Simulation summary

## Ba2Cd2As3 in C2/m, no. 12
r2SCAN results
r2SCAN gap without the coupling: 0.35 eV

## CsAgZnCl4 in P21/m, no. 11
r2SCAN results
r2SCAN gap without the coupling: 3.60 eV

## Rb2(SH)I in P21/m, no. 11
r2SCAN results
r2SCAN gap without the coupling: 4.01 eV

## LiAlSeS in Cc, no. 9
r2SCAN results
r2SCAN gap without the coupling: 3.67 eV